According to r²SCAN, Zr-Co amorphous alloy (19 at.% Co, balance Zr) (remark: a learned potential made the glass; this method failed its lab check) has a κ_L(300 K) of 0.61 W m-1 K-1.
According to r²SCAN, amorphous Co55B30W15 (remark: a learned potential made the glass; this method failed its lab check) has a κ_L(300 K) of 0.67 W m-1 K-1.
At the r²SCAN level, Mo-Ni-Co amorphous alloy (34 at.% Ni and 11 at.% Co, balance Mo) (remark: a learned potential made the glass; some cells are partly ordered; this method failed its lab check) shows a κ_L(300 K) of 0.84 W m-1 K-1.
According to r²SCAN, Fe-B-W amorphous alloy (28 at.% B and 8 at.% W, balance Fe) (remark: a learned potential made the glass; this method failed its lab check) has a κ_L(300 K) of 0.71 W m-1 K-1.
At the r²SCAN level, Fe-P-B amorphous alloy (12 at.% P and 10 at.% B, balance Fe) (remark: a learned potential made the glass; this method failed its lab check) shows a κ_L(300 K) of 0.88 W m-1 K-1.